DFT results

[DFT-r2SCAN] cadmoselite (cadmium selenide): volume of the conventional unit cell (4 atoms) = 115.5 Å³, volume per atom = 28.87 Å³
[DFT-r2SCAN] GaO₆Rh₂ (P4₂/mnm, no. 136): volume of the conventional unit cell = 184.3 Å³, number of formula units Z = 2, volume per atom = 10.24 Å³
[DFT-PBE] N₃ScTi₂ (Immm, no. 71): volume of the conventional unit cell (Z = 2) = 121.8 Å³, volume per atom = 10.15 Å³
[DFT-r2SCAN] Al₃Pd₂Ti (P4/mmm, no. 123): volume of the conventional unit cell (Z = 1) = 89.10 Å³
[MACE-MPA-0 (machine-learned potential)] ZnMnP (P4/nmm): volume of the conventional unit cell (Z = 2) = 79.54 Å³
[DFT-PBEsol] CaP₄Pd₄Sr (Cmmm, no. 65): volume of the conventional unit cell = 334.9 Å³, number of atoms in the cell = 20
[DFT-r2SCAN] O₅Sc₂Ti (Cmcm, no. 63): volume of the conventional unit cell = 399.7 Å³, number of atoms in the cell = 32, volume per atom = 12.49 Å³
[WC] La2Rh4NiPtB2 (I4/mmm): volume of the conventional unit cell = 304.1 Å³, number of atoms in the cell = 20, volume per atom = 15.20 Å³